Simulation summary

r2SCAN+rVV10 shifted to the HSE06 gap gives SrBiCuSe3 [P21/m, no. 11] a 589 nm refractive index along an indicatrix axis inclined at 21° to a of 3.23, a refractive index for 589 nm light polarised parallel to the b-axis of 3.35 and a refractive index at 589 nm at 34° to the c axis of 3.47. r²SCAN predicts that Ba2N2F [C2/c, no. 15] has a nearest-neighbour spacing d(N–N) of 1.28 Å, a nearest-neighbour Ba–N distance of 2.51 Å and a nearest-neighbour Ba–F distance of 2.85 Å. GGA-PBEsol predicts that MgZn2-type HfFe2 has a density of states within about 0.4 eV of the Fermi energy of 0.978 states/eV per atom, a spin polarization near the Fermi level of -9.53 % and a largest single-site spin moment (m_max) of 1.656 μ_B. r²SCAN gives ZrGaAl [Pnma, no. 62] a number of 4d electrons per zirconium atom in filled states of 3.2, an occupied Zr 4d band center relative to the Fermi level of -2.05 eV, a number of 4s electrons per gallium atom in filled states of 1.0, an occupied Ga 4s band center relative to the Fermi level of -7.56 eV, a number of 4p electrons per gallium atom in filled states of 2.4 and an occupied Ga 4p band center relative to the Fermi level of -3.46 eV.